First-principles data

Fe2GdAsN (Cmcm, No. 63); DFT (r2SCAN); nearest neighbours (Fe–N): 1.89 Å; nearest neighbours (Fe–As): 2.39 Å; nearest neighbours (Gd–N): 2.58 Å
Rh2Y (P63/mmc, No. 194); DFT (r2SCAN); nearest neighbours (Rh–Rh): 2.62 Å; nearest neighbours (Y–Rh): 3.09 Å
RaCaFe4O8 (P-31m); r2SCAN+U; nearest neighbours (Fe–O): 1.86 Å; nearest neighbours (Ca–O): 2.37 Å; nearest neighbours (Ra–O): 2.98 Å
AlZnNi2 (P4/mmm, No. 123); DFT (r2SCAN); nearest neighbours (Ni–Al): 2.46 Å; nearest neighbours (Ni–Zn): 2.49 Å
Ti6BSb2 (P-62m, No. 189); DFT (r2SCAN); nearest neighbours (Ti–B): 2.36 Å; nearest neighbours (Ti–Sb): 2.80 Å
Pt3CoNb4 (Pmm2, No. 25); DFT (r2SCAN); nearest neighbours (Nb–Co): 2.71 Å; nearest neighbours (Nb–Pt): 2.71 Å; nearest neighbours (Nb–Nb): 2.78 Å; nearest neighbours (Pt–Pt): 2.78 Å
BiPr2Rb3S6 (C2/m, No. 12); r2SCAN+rVV10; nearest neighbours (Bi–S): 2.86 Å; nearest neighbours (Pr–S): 2.88 Å; nearest neighbours (Rb–S): 3.31 Å
CoMnSc2O6 (P21/c); r2SCAN+U; nearest neighbours (Mn–O): 1.88 Å; nearest neighbours (Co–O): 2.01 Å; nearest neighbours (Sc–O): 2.07 Å
Eu4LiB3N6 (Im-3m, No. 229); DFT (r2SCAN); nearest neighbours (B–N): 1.35 Å; nearest neighbours (Li–N): 2.32 Å; nearest neighbours (Eu–N): 2.63 Å
Ac3TmP2N6 (P-3m1, No. 164); DFT (r2SCAN); nearest neighbours (P–N): 1.68 Å; nearest neighbours (Tm–N): 2.27 Å; nearest neighbours (Ac–N): 2.69 Å
CoNiCa2Si4O12 (C2, No. 5); r2SCAN+U; nearest neighbours (Si–O): 1.59 Å; nearest neighbours (Ni–O): 2.06 Å; nearest neighbours (Co–O): 2.07 Å; nearest neighbours (Ca–O): 2.33 Å
HgBiSb (C2/m); r2SCAN+rVV10; nearest neighbours (Hg–Sb): 2.93 Å; nearest neighbours (Bi–Sb): 3.00 Å
GaCo2Sc (P4/mmm, No. 123); DFT (r2SCAN); nearest neighbours (Co–Ga): 2.60 Å; nearest neighbours (Sc–Co): 2.60 Å
C14H9ClN2 (P21, No. 4); r2SCAN+rVV10; nearest neighbours (C–H): 1.08 Å; nearest neighbours (C–N): 1.31 Å; nearest neighbours (C–C): 1.37 Å; nearest neighbours (C–Cl): 1.73 Å
Sn2NiLa (Cmcm, No. 63); DFT (r2SCAN); nearest neighbours (Ni–Sn): 2.48 Å; nearest neighbours (La–Sn): 3.41 Å
MgZrRh2 (Fm-3m); DFT (r2SCAN); nearest neighbours (Mg–Rh): 2.76 Å; nearest neighbours (Zr–Rh): 2.76 Å